GGA-PBEsol run on CoCu3 (I4/mmm) finished: orbital part of the moment on the most strongly magnetic element = 0.104 Bohr magnetons, Hill shear modulus = 70.06 GPa, Hill-averaged Young's modulus = 186.0 GPa, elastic stiffness c11 = 232.2 GPa, elastic stiffness c12 = 149.7 GPa, elastic stiffness c13 = 157.8 GPa